Computed values

Within r2SCAN+U, W₈HgCu₇O₃₂ in #5 is found to have a total magnetic moment of 1.00 μB/formula unit.
Within DFT (r2SCAN), AlInO₃ in #160 is found to have a total magnetic moment of 0.00 μB/formula unit.